{"compound": "Ba₃UVS₆", "space_group": "R3̄c", "system": "at 600 K", "method": "r2SCAN+rVV10", "cubic anharmonic force as a percentage of the harmonic force at classical thermal displacements": 26, "4ph percentage of the scattering rate of heat-carrying modes": 8, "tunnelling contribution as a percentage of thermal conductivity": 21}
{"compound": "TlAg₅F₆", "space_group": "C2/m", "method": "r2SCAN", "ΔE_hull [meV per atom]": 33, "E_coh [eV per atom]": 3.08, "density [g/cm^3]": 7.76, "energy of formation including the spin-orbit interaction [eV per atom]": -1.254}
{"compound": "ordered In₀.₅Ga₀.₅Se", "space_group": "R3m", "method": "r2SCAN", "mean atomic volume [Å^3/atom]": 24}
{"compound": "(102̄) SrSnSiO₅ surface", "space_group": "C2/c", "system": "terminated by 2 O over SrSnSiO, from the bulk band edges", "method": "r2SCAN", "conduction band minimum below the vacuum level [eV]": 2.9}
{"compound": "(110) Fe₃Ge surface", "space_group": "Fm3̄m", "system": "4.0 Å film", "method": "PBEsol+DMFT", "largest screened d-shell local moment in the paramagnetic phase [μB]": 2.549, "max. instantaneous d moment [μB]": 2.756}
{"compound": "ZrTa₂C₂", "space_group": "Immm", "method": "r2SCAN", "CIE L*": 74, "colour parameter a*": 0.00, "CIELAB b*": -1, "chroma in the CIE L*a*b* colour space": 1}
{"compound": "TiN on AlAs(001)", "method": "r2SCAN", "areal energy density of the interface [J m⁻²]": 1.75}
{"compound": "monoclinic ZrO2", "space_group": "P21/c", "system": "O vacancy", "method": "HSE06", "total magnetization for charge state q = +2 [μB]": 0, "total magnetization for charge state q = +1 [μB]": 1, "total magnetization for charge state q = 0 [μB]": 0, "total magnetization for charge state q = -1 [μB]": 1}
{"compound": "(011̄2) Al₂Hf₅N₃ surface", "space_group": "R3̄m", "method": "r2SCAN", "work function φ [eV]": 3.5}
{"compound": "Sc₂Ru₂Si₂C", "space_group": "C2/m", "method": "r2SCAN", "imaginary part of the interband dielectric function at 3 eV": 14, "imaginary part of the interband dielectric function at 5 eV": 9.1}
{"compound": "Ti₂Ni₃Al", "space_group": "P4/mmm", "method": "HISS", "remark": "without LO-TO splitting", "highest phonon wavenumber at q = 0 (without LO–TO splitting) [cm⁻¹]": 313}
{"compound": "ZnBeO₂", "space_group": "I4̄2d", "system": "free holes", "method": "HSE06+SOC", "thermoelectric power (TEP) at room temperature with doping of 1e+18 per cubic centimetre [uV/K]": 630, "thermoelectric power (TEP) at room temperature with doping of 1e+19 per cubic centimetre [uV/K]": 434, "thermoelectric power (TEP) at room temperature with doping of 1e+20 per cubic centimetre [uV/K]": 258, "thermoelectric power (TEP) at room temperature with doping of 1e+21 per cubic centimetre [uV/K]": 134}